DFT results

With PET-OMat-S (machine-learned potential), we obtain for monoclinic TiWNi2Si4 [P2/m] a mean atomic volume of 13.4 Å³ per atom. With r2SCAN with spin–orbit coupling, we obtain for trigonal Rb3CaHg2F9 [P-3m1] an energy separation of the spin-split valence bands of 0.00 meV, a valence-band spin-splitting coefficient α of 0.00 eV Å, a conduction-band spin splitting of 0.00 meV and a spin-splitting coefficient α for conduction electrons of 0.00 eV Å. Calculations on monoclinic FePtCl6 [C2/c] with r2SCAN+U+rVV10 yield an electron effective mass m* (in-plane) of 7.0 m0, an electron DOS effective mass of 9.4 m0, a NC (300 K) of 7.2e+20 per cm³, an energy distance to the next-lowest conduction band with the same spin orientation of 0.00 eV, a hole effective mass mp* of 45 m0 and an in-plane hole mass of 31 m0. With r2SCAN+U, we obtain for monoclinic MgMnGe2O6 [C2/c] an E above hull of 16 meV atom⁻¹ and a density ρ of 4.67 g cm⁻³. Calculations on the (110) facet of orthorhombic ZnSiAsP [I212121] (top layer ZnSiAs2, then ZnSiP2, from the bulk band edges) with DFT-r2SCAN yield a conduction band minimum below the vacuum level of 3.99 eV. Calculations on monoclinic CsK2OsBr8 [P2/m] with r2SCAN+rVV10 yield a principal component of the electric field gradient at the cesium site of 4.50 ×10²¹ V/m², a η of the EFG at Cs of 0.39, a magnitude of CQ(Cs) of 0.373 MHz, a highest-frequency Cs NQR line of 0.079 MHz, a principal component of the electric field gradient at the potassium site of -1.19 ×10²¹ V/m² and a η of the EFG at K of 0.31. With DFT-r2SCAN, we obtain for Y7B [R-3m] (remark: the magnetic order is undecided) a maximum magnetic moment on an individual atom of 0.42 μ_B, a volume magnetization μ0M of 0.20 T, an absolute spin polarisation at the Fermi level of 4 % and an energy gain of the FM state over the most stable alternative spin configuration of 0.0 meV per magnetic atom. With DFT-r2SCAN, we obtain for a neutral Co vacancy in W6Co6C [Fd-3m] (site 32e at 0.21 0.21 0.21, Co-rich) a formation energy E_f of 1.65 eV. With DFT-r2SCAN, we obtain for Ba4PtTi3O12 [P3m1] a mean atomic volume of 13.3 Å³ per atom. Calculations on FeB-type HfSi [Pnma] with DFT-r2SCAN yield an E_form of -0.86 eV per atom. Experimentally, HfSi (Pnma) has a formation enthalpy of -34 kcal/mol (298 K, listed as formation energy). Calculations on the neutral N interstitial (N_i) in cubic Laves phase YbIr2 (24 atoms per supercell) with DFT-r2SCAN yield a maximum change in position of a host atom of 0.419 Å. Calculations on tetragonal HfPt2Ni [P4/mmm] with PBEsol+DMFT yield a max. long-lived d moment (PM state) of 0.029 μ_B, a largest instantaneous d-shell moment m_inst of 1.006 μ_B and a quasiparticle mass renormalisation of 1.164.